Q: What does SG4 give for Al3 In1 P3 Sb1 in Pmm2?
A: The unit cell volume is 187.5 Å³, the number of formula units Z is 1 and the volume per atom is 23.44 Å³.

Task: estimate the DFT-r2SCAN result for antifluorite Li2Te in Fm-3m.
Answer: volume of the unit cell 276.4 Å³ and number of atoms in the cell 12

Q: What does SOGGA give for Ag1 Au1 Cu1 in Imm2?
A: The unit cell volume (Z = 2) is 89.22 Å³.

Task: estimate the DFT-r2SCAN result for Cd3 Se2 Te1 in P63mc.
Answer: cell volume V 371.7 Å³ and number of formula units Z 2

Task: estimate the rev-vdW-DF2 result for Sr3CaTl2N2 in Amm2.
Answer: unit cell volume 399.2 Å³, number of formula units Z 2 and volume per atom 24.95 Å³

Q: What does DFT-r2SCAN give for FeRuOsGa in F-43m?
A: The cell volume (16 atoms) is 212.5 Å³.

Q: What does PET-OMAD-S (machine-learned potential) give for Pd3AuSb8 in R-3?
A: The unit cell volume (hexagonal axes) is 828.7 Å³ and the number of formula units Z is 3.

Q: What does DFT-PBEsol give for Co3 Ge2 Si1 in P-3m1?
A: The cell volume is 68.83 Å³ and the number of formula units Z is 1.